First-principles data

* LiSbOS [Pca21], 121Sb Mössbauer spectrum: r²SCAN+rVV10 Sb IS vs. InSb -3.69 mm/s, electric quadrupole interaction parameter eQV_zz for antimony 14.88 mm/s, principal component of the electric field gradient at the antimony site -33.9 ×10²¹ V/m², η of the EFG at Sb 0.42
* BiTi₄Sb [I4mm], 121Sb Mössbauer resonance: r2SCAN meta-GGA Sb IS vs. InSb 2.31 mm/s, electric quadrupole interaction parameter eQV_zz for antimony 1.36 mm/s, principal component of the electric field gradient at the antimony site -3.10 ×10²¹ V/m², η of the EFG at Sb 0.00
* Ba2SbS3 [Immm], 121Sb Mössbauer spectrum: r²SCAN+rVV10 Sb IS vs. InSb -5.59 mm/s, electric quadrupole interaction parameter eQV_zz for antimony 12.29 mm/s, principal component of the electric field gradient at the antimony site -28.0 ×10²¹ V/m², η of the EFG at Sb 0.33
* tetragonal KSbF₆ [P4₂/mcm], 121Sb Mössbauer resonance: r2SCAN meta-GGA Sb IS vs. InSb 10.13 mm/s, electric quadrupole interaction parameter eQV_zz for antimony 0.49 mm/s, principal component of the electric field gradient at the antimony site -1.12 ×10²¹ V/m², η of the EFG at Sb 0.34
* Y6SnSb2Te3 [C2/m], 121Sb Mössbauer spectrum: r²SCAN+rVV10 Sb IS vs. InSb 1.67 mm/s, electric quadrupole interaction parameter eQV_zz for antimony -0.72 mm/s, principal component of the electric field gradient at the antimony site 1.64 ×10²¹ V/m², η of the EFG at Sb 0.30
* Zn₂Au₈Sb [C2/m], 121Sb Mössbauer resonance: r2SCAN meta-GGA Sb IS vs. InSb -3.29 mm/s, electric quadrupole interaction parameter eQV_zz for antimony -2.37 mm/s, principal component of the electric field gradient at the antimony site 5.41 ×10²¹ V/m², η of the EFG at Sb 0.51
* NaSnSb [P63mc], 121Sb Mössbauer spectrum: r²SCAN+rVV10 Sb IS vs. InSb -0.25 mm/s, electric quadrupole interaction parameter eQV_zz for antimony 3.65 mm/s, principal component of the electric field gradient at the antimony site -8.32 ×10²¹ V/m², η of the EFG at Sb 0.00
* Ni₉VSb₂ [P4/mmm], 121Sb Mössbauer resonance: r2SCAN meta-GGA Sb IS vs. InSb 3.20 mm/s, electric quadrupole interaction parameter eQV_zz for antimony -1.23 mm/s, principal component of the electric field gradient at the antimony site 2.81 ×10²¹ V/m², η of the EFG at Sb 0.00
* NbZr₃Sb [C2/m], 121Sb Mössbauer resonance: r2SCAN meta-GGA Sb IS vs. InSb 2.01 mm/s, electric quadrupole interaction parameter eQV_zz for antimony -3.70 mm/s, principal component of the electric field gradient at the antimony site 8.44 ×10²¹ V/m², η of the EFG at Sb 0.05
* SnIr₂BaSb [P2₁/m], 121Sb Mössbauer resonance: r2SCAN meta-GGA Sb IS vs. InSb 1.77 mm/s, electric quadrupole interaction parameter eQV_zz for antimony -3.66 mm/s, principal component of the electric field gradient at the antimony site 8.35 ×10²¹ V/m², η of the EFG at Sb 0.30
* LiCsSbCl₆ [P312], 121Sb Mössbauer resonance: r²SCAN+rVV10 Sb IS vs. InSb -4.26 mm/s, electric quadrupole interaction parameter eQV_zz for antimony 0.16 mm/s, principal component of the electric field gradient at the antimony site -0.37 ×10²¹ V/m², η of the EFG at Sb 0.00
* NbNi₂Sb [P6₃/mmc], 121Sb Mössbauer resonance: r2SCAN meta-GGA Sb IS vs. InSb 3.33 mm/s, electric quadrupole interaction parameter eQV_zz for antimony -0.14 mm/s, principal component of the electric field gradient at the antimony site 0.33 ×10²¹ V/m², η of the EFG at Sb 0.00
* LiFr₂SbCl₆ [Fm3̄m], 121Sb Mössbauer resonance: r²SCAN+rVV10 Sb IS vs. InSb -10.80 mm/s, electric quadrupole interaction parameter eQV_zz for antimony 0.00 mm/s
* PdPt₂Sb [P4/mmm], 121Sb Mössbauer resonance: r2SCAN meta-GGA Sb IS vs. InSb 0.74 mm/s, electric quadrupole interaction parameter eQV_zz for antimony 0.63 mm/s, principal component of the electric field gradient at the antimony site -1.43 ×10²¹ V/m², η of the EFG at Sb 0.00
* MoV₅Sb₂ [P4̄m2], 121Sb Mössbauer resonance: r2SCAN meta-GGA Sb IS vs. InSb 3.66 mm/s, electric quadrupole interaction parameter eQV_zz for antimony -0.46 mm/s, principal component of the electric field gradient at the antimony site 1.05 ×10²¹ V/m², η of the EFG at Sb 0.31
* Y₅SbSe₅ [C2/m], 121Sb Mössbauer resonance: r²SCAN+rVV10 Sb IS vs. InSb 1.68 mm/s, electric quadrupole interaction parameter eQV_zz for antimony -0.41 mm/s, principal component of the electric field gradient at the antimony site 0.93 ×10²¹ V/m², η of the EFG at Sb 0.83